Within PBEsol, Br6Rb2Ru [No. 225] is found to have a conventional cell volume (36 atoms) of 1091 Å³ and a volume per atom of 30.32 Å³. Within BEEF-vdW, Hf3Zn2Ga [P-3m1] is found to have a cell volume of 109.6 Å³ and a number of formula units Z of 1. antiperovskite CInY3 was studied in r²SCAN, where its unit cell volume (Z = 1) equals 119.0 Å³ and its volume per atom equals 23.80 Å³. Within r2SCAN+rVV10, O12Pb4TiZr [No. 65] is found to have a volume of the conventional unit cell of 472.0 Å³ and a number of atoms in the cell of 36. Within LDA, face-centered cubic Ni is found to have a unit cell volume (4 atoms) of 40.23 Å³ and a volume per atom of 10.06 Å³. Within PBE, C3Ge2Si3Sn2 [No. 156] is found to have a unit cell volume (10 atoms) of 171.6 Å³. Within r²SCAN, TiAl [P4/mmm] is found to have a conventional cell volume (6 atoms) of 99.61 Å³ and a volume per atom of 16.60 Å³. Within r2SCAN+D3(BJ), C4H6N10 [No. 14] is found to have a volume of the conventional unit cell (Z = 2) of 356.6 Å³. F4Ti [No. 139] was studied in PBE+D3(BJ), where its cell volume V equals 126.9 Å³, its number of atoms in the cell equals 10 and its volume per atom equals 12.69 Å³. Within r²SCAN, Mn4Nb2O9 [No. 165] is found to have a conventional cell volume of 345.9 Å³ and a number of formula units Z of 2. Ca2MgS3 [No. 164] was studied in MACE-MPA-0 (machine-learned potential), where its unit-cell volume (6 atoms) equals 128.6 Å³. Within r²SCAN, K2NaCrF6 [Fm-3m] is found to have a conventional cell volume of 558.0 Å³ and a number of atoms in the cell of 40. Within r²SCAN, BaCa8Cu6Hf16La2Te13Y2 [No. 123] is found to have a unit cell volume of 1266 Å³, a number of formula units Z of 1 and a volume per atom of 26.38 Å³. Within PBEsol, Sr2K2NiO2Te2 [I4/mmm] (remark: not the ground state) is found to have a unit cell volume (Z = 2) of 405.2 Å³ and a volume per atom of 22.51 Å³. Cu4Fr3Rb [No. 47] was studied in HSE06, where its volume of the unit cell equals 348.8 Å³ and its number of atoms in the cell equals 8. MgCd2F6 [P-31m] was studied in PBEsol, where its unit-cell volume (Z = 1) equals 118.2 Å³ and its volume per atom equals 13.14 Å³. CdCu2Se2SnTe2 [No. 42] was studied in HSEsol, where its unit cell volume (32 atoms) equals 849.6 Å³. AuGaIn [No. 129] was studied in r²SCAN, where its unit cell volume (6 atoms) equals 127.7 Å³. GaLaTe2 [No. 26] was studied in PBEsol, where its volume of the unit cell equals 225.8 Å³ and its number of atoms in the cell equals 8. HNb [No. 67] was studied in r²SCAN, where its unit-cell volume (8 atoms) equals 83.52 Å³. Sb2Ti4O11 [C2/m] was studied in HSE06, where its cell volume (34 atoms) equals 408.6 Å³. Within r²SCAN, La8P4S3 [C2/m] is found to have a unit-cell volume (Z = 2) of 851.9 Å³. Cs2PdH6 [Fm-3m] was studied in HSE06, where its unit cell volume equals 739.2 Å³ and its number of formula units Z equals 4. CdS4Sc2 [No. 166] was studied in r2SCAN+D3(BJ), where its conventional cell volume (hexagonal axes) equals 440.0 Å³ and its number of atoms in the cell equals 21.